DFT results

Compound, Space group, Theory, Result
Ti5C4O, Immm, r2SCAN, imaginary dielectric function ε_2 (interband only) at 0.5 eV 36; imaginary dielectric function ε_2 (interband only) at 0.75 eV 29; imaginary dielectric function ε_2 (interband only) at 1 eV 19; imaginary dielectric function ε_2 (interband only) at 1.25 eV 14; imaginary dielectric function ε_2 (interband only) at 1.5 eV 9.8; imaginary dielectric function ε_2 (interband only) at 2 eV 8.3
LaNi5Sn2, No. 71, r2SCAN, imaginary dielectric function ε_2 (interband only) at 3 eV 11; imaginary dielectric function ε_2 (interband only) at 5 eV 8.1
HfSn2, P6222, r2SCAN, imaginary dielectric function ε_2 (interband only) at 3 eV 16; imaginary dielectric function ε_2 (interband only) at 5 eV 14
HoPt2Si2, No. 129, r2SCAN, imaginary dielectric function ε_2 (interband only) at 0.5 eV 42; imaginary dielectric function ε_2 (interband only) at 0.75 eV 21; imaginary dielectric function ε_2 (interband only) at 1 eV 17; imaginary dielectric function ε_2 (interband only) at 1.25 eV 19; imaginary dielectric function ε_2 (interband only) at 1.5 eV 17; imaginary dielectric function ε_2 (interband only) at 2 eV 10
YRu2RhC, No. 123, r2SCAN, imaginary dielectric function ε_2 (interband only) at 0.5 eV 18; imaginary dielectric function ε_2 (interband only) at 0.75 eV 22; imaginary dielectric function ε_2 (interband only) at 1 eV 24; imaginary dielectric function ε_2 (interband only) at 1.25 eV 21; imaginary dielectric function ε_2 (interband only) at 1.5 eV 19; imaginary dielectric function ε_2 (interband only) at 2 eV 20
EuIr4B4, No. 86, r2SCAN, imaginary dielectric function ε_2 (interband only) at 0.5 eV 41; imaginary dielectric function ε_2 (interband only) at 0.75 eV 26; imaginary dielectric function ε_2 (interband only) at 1 eV 20; imaginary dielectric function ε_2 (interband only) at 1.25 eV 20; imaginary dielectric function ε_2 (interband only) at 1.5 eV 19; imaginary dielectric function ε_2 (interband only) at 2 eV 16
PaPtBe, No. 194, r2SCAN, imaginary dielectric function ε_2 (interband only) at 0.5 eV 26; imaginary dielectric function ε_2 (interband only) at 0.75 eV 29; imaginary dielectric function ε_2 (interband only) at 1 eV 30; imaginary dielectric function ε_2 (interband only) at 1.25 eV 33; imaginary dielectric function ε_2 (interband only) at 1.5 eV 35; imaginary dielectric function ε_2 (interband only) at 2 eV 21
NiAs-type NiTe, No. 194, r2SCAN, imaginary dielectric function ε_2 (interband only) at 3 eV 6.8; imaginary dielectric function ε_2 (interband only) at 5 eV 8.5
La12Ni6Ag, Im-3, r2SCAN, imaginary dielectric function ε_2 (interband only) at 0.5 eV 99; imaginary dielectric function ε_2 (interband only) at 0.75 eV 63; imaginary dielectric function ε_2 (interband only) at 1 eV 51; imaginary dielectric function ε_2 (interband only) at 1.25 eV 35; imaginary dielectric function ε_2 (interband only) at 1.5 eV 29; imaginary dielectric function ε_2 (interband only) at 2 eV 16
Ca2MgIn2, No. 127, r2SCAN, imaginary dielectric function ε_2 (interband only) at 0.5 eV 64; imaginary dielectric function ε_2 (interband only) at 0.75 eV 42; imaginary dielectric function ε_2 (interband only) at 1 eV 32; imaginary dielectric function ε_2 (interband only) at 1.25 eV 20; imaginary dielectric function ε_2 (interband only) at 1.5 eV 15; imaginary dielectric function ε_2 (interband only) at 2 eV 6.4
Zr4Ir3Pd, Pm, r2SCAN, imaginary dielectric function ε_2 (interband only) at 0.5 eV 70; imaginary dielectric function ε_2 (interband only) at 0.75 eV 43; imaginary dielectric function ε_2 (interband only) at 1 eV 33; imaginary dielectric function ε_2 (interband only) at 1.25 eV 25; imaginary dielectric function ε_2 (interband only) at 1.5 eV 22; imaginary dielectric function ε_2 (interband only) at 2 eV 19
YAu2Al3, No. 191, r2SCAN, imaginary dielectric function ε_2 (interband only) at 0.5 eV 35; imaginary dielectric function ε_2 (interband only) at 0.75 eV 42; imaginary dielectric function ε_2 (interband only) at 1 eV 39; imaginary dielectric function ε_2 (interband only) at 1.25 eV 31; imaginary dielectric function ε_2 (interband only) at 1.5 eV 25; imaginary dielectric function ε_2 (interband only) at 2 eV 20
La4BiTe7, No. 115, r²SCAN+rVV10, imaginary dielectric function ε_2 (interband only) at 0.5 eV 5.4; imaginary dielectric function ε_2 (interband only) at 0.75 eV 2.1; imaginary dielectric function ε_2 (interband only) at 1 eV 1.9; imaginary dielectric function ε_2 (interband only) at 1.25 eV 1.3; imaginary dielectric function ε_2 (interband only) at 1.5 eV 1.8; imaginary dielectric function ε_2 (interband only) at 2 eV 4.2
Dy2RhSi3, P63/mmc, r2SCAN, imaginary dielectric function ε_2 (interband only) at 3 eV 13; imaginary dielectric function ε_2 (interband only) at 5 eV 9.6
SrNbTeO6, P-31c, r2SCAN, imaginary dielectric function ε_2 (interband only) at 0.5 eV 0.00; imaginary dielectric function ε_2 (interband only) at 0.75 eV 0.00; imaginary dielectric function ε_2 (interband only) at 1 eV 0.00; imaginary dielectric function ε_2 (interband only) at 1.25 eV 0.00; imaginary dielectric function ε_2 (interband only) at 1.5 eV 1.6; imaginary dielectric function ε_2 (interband only) at 2 eV 4.9
Zr2VRu5B2, No. 127, r2SCAN, imaginary dielectric function ε_2 (interband only) at 0.5 eV 12; imaginary dielectric function ε_2 (interband only) at 0.75 eV 12; imaginary dielectric function ε_2 (interband only) at 1 eV 17; imaginary dielectric function ε_2 (interband only) at 1.25 eV 24; imaginary dielectric function ε_2 (interband only) at 1.5 eV 36; imaginary dielectric function ε_2 (interband only) at 2 eV 33
EuPd2Al3, No. 191, r2SCAN, imaginary dielectric function ε_2 (interband only) at 0.5 eV 103; imaginary dielectric function ε_2 (interband only) at 0.75 eV 56; imaginary dielectric function ε_2 (interband only) at 1 eV 41; imaginary dielectric function ε_2 (interband only) at 1.25 eV 26; imaginary dielectric function ε_2 (interband only) at 1.5 eV 20; imaginary dielectric function ε_2 (interband only) at 2 eV 12
YZr2P3, No. 71, r2SCAN, imaginary dielectric function ε_2 (interband only) at 3 eV 12; imaginary dielectric function ε_2 (interband only) at 5 eV 8.7
Ca2NiAsN, No. 123, r2SCAN, imaginary dielectric function ε_2 (interband only) at 3 eV 7.7; imaginary dielectric function ε_2 (interband only) at 5 eV 6.6
perovskite-type PrRh3B, -, r2SCAN, imaginary dielectric function ε_2 (interband only) at 3 eV 16; imaginary dielectric function ε_2 (interband only) at 5 eV 10
IrPtSn2, No. 164, r2SCAN, imaginary dielectric function ε_2 (interband only) at 0.5 eV 7.5; imaginary dielectric function ε_2 (interband only) at 0.75 eV 5.6; imaginary dielectric function ε_2 (interband only) at 1 eV 6.4; imaginary dielectric function ε_2 (interband only) at 1.25 eV 14; imaginary dielectric function ε_2 (interband only) at 1.5 eV 24; imaginary dielectric function ε_2 (interband only) at 2 eV 13
Mg2Ag6Ga, No. 136, r2SCAN, imaginary dielectric function ε_2 (interband only) at 3 eV 7.7; imaginary dielectric function ε_2 (interband only) at 5 eV 3.2
ScWC2, No. 166, r2SCAN, imaginary dielectric function ε_2 (interband only) at 3 eV 12; imaginary dielectric function ε_2 (interband only) at 5 eV 11
Rh2Pd2Pt, No. 63, r2SCAN, imaginary dielectric function ε_2 (interband only) at 0.5 eV 268; imaginary dielectric function ε_2 (interband only) at 0.75 eV 118; imaginary dielectric function ε_2 (interband only) at 1 eV 59; imaginary dielectric function ε_2 (interband only) at 1.25 eV 43; imaginary dielectric function ε_2 (interband only) at 1.5 eV 35; imaginary dielectric function ε_2 (interband only) at 2 eV 23